{"formula": "PbGe2C", "sg": "P-6m2", "xc": "r2SCAN", "unit cell volume [Å³]": 168.7, "number of formula units Z": 2, "volume per atom [Å³]": 21.08}
{"formula": "Al3Ga5As7Sb", "sg": "Pm", "xc": "r2SCAN", "unit cell volume [Å³]": 377.6, "number of formula units Z": 1}
{"formula": "hafnium nitride", "sg": "#194", "xc": "AM05", "unit cell volume [Å³]": 45.52, "number of formula units Z": 2}
{"formula": "Ba1 Sn1 Te2", "sg": "#166", "xc": "HSEsol", "unit cell volume (hexagonal axes) [Å³]": 440.0, "number of formula units Z": 3}
{"formula": "Be1 Ru4 Si1 Ti2", "sg": "#141", "xc": "r2SCAN", "unit cell volume [Å³]": 416.3, "number of formula units Z": 4}
{"formula": "Al4 Ga1 N5", "sg": "#82", "xc": "PET-MAD-S 1.6 (machine-learned potential)", "unit cell volume [Å³]": 212.5, "number of formula units Z": 2, "volume per atom [Å³]": 10.63}
{"formula": "brookite (titanium dioxide)", "xc": "PET-OMat-S+D3(BJ) (machine-learned potential)", "unit cell volume [Å³]": 259.8, "number of atoms in the cell": 24}
{"formula": "Au1 C4 N4 Na3", "sg": "#161", "xc": "PBEsol", "unit cell volume (hexagonal axes, Z = 6) [Å³]": 1164}
{"formula": "InTe", "sg": "F-43m", "xc": "LDA", "unit cell volume [Å³]": 326.1, "number of atoms in the cell": 8}
{"formula": "B2 TiNi", "sg": "Pm-3m", "xc": "MS2", "unit cell volume (Z = 1) [Å³]": 26.64}
{"formula": "In1 Li2", "sg": "#63", "xc": "MACE-MPA-0 (machine-learned potential)", "unit cell volume (Z = 4) [Å³]": 224.7, "volume per atom [Å³]": 18.72}
{"formula": "Ba1 P1 Pt1", "sg": "#187", "xc": "HSE06", "unit cell volume (3 atoms) [Å³]": 72.19, "volume per atom [Å³]": 24.06}
{"formula": "Li1 Pt2", "sg": "#227", "xc": "PET-OMat-S (machine-learned potential)", "unit cell volume [Å³]": 410.9, "number of formula units Z": 8}
{"formula": "Ag1 In1 Se1 Te1", "sg": "#24", "xc": "HSE06", "unit cell volume (16 atoms) [Å³]": 498.7}
{"formula": "In2 Ni1 Pd1", "sg": "#225", "xc": "MACE-MPA-0 (machine-learned potential)", "unit cell volume (16 atoms) [Å³]": 268.9, "volume per atom [Å³]": 16.81}
{"formula": "molybdenum sulfide selenide", "sg": "#6", "xc": "PBE+D3(BJ)", "unit cell volume [Å³]": 111.4, "number of formula units Z": 2, "volume per atom [Å³]": 18.57}
{"formula": "F2 H1 Mg1 Rb1", "sg": "#123", "xc": "r²SCAN+rVV10", "unit cell volume [Å³]": 66.60, "number of formula units Z": 1}
{"formula": "Cu2 Ge1 S2 Se1 Te1 Zn1", "sg": "#1", "xc": "r2SCAN", "unit cell volume (8 atoms) [Å³]": 170.3, "volume per atom [Å³]": 21.28}
{"formula": "Pd2 Se3", "sg": "#59", "xc": "r²SCAN+rVV10", "unit cell volume (10 atoms) [Å³]": 234.1}
{"formula": "Pt1 Sb1 Zr1", "sg": "#62", "xc": "r2SCAN", "remark": "doubtful: it relaxed to a cell whose proportions differ from the given one's by over 8%", "unit cell volume (Z = 4) [Å³]": 241.7, "volume per atom [Å³]": 20.14}
{"formula": "Hg3 S2 Te3 Zn2", "sg": "#8", "xc": "PBEsol", "unit cell volume (20 atoms) [Å³]": 555.6, "volume per atom [Å³]": 27.78}
{"formula": "B1 N2 Na3", "sg": "#139", "xc": "HSE06", "unit cell volume [Å³]": 169.6, "number of atoms in the cell": 12}
{"formula": "Co1 Pt2 Rh2", "sg": "#139", "xc": "r2SCAN", "unit cell volume [Å³]": 139.1, "number of atoms in the cell": 10}
{"formula": "Mo5 Ti2", "sg": "#166", "xc": "PET-MAD-S 1.6 (machine-learned potential)", "unit cell volume (hexagonal axes, 21 atoms) [Å³]": 330.9, "volume per atom [Å³]": 15.76}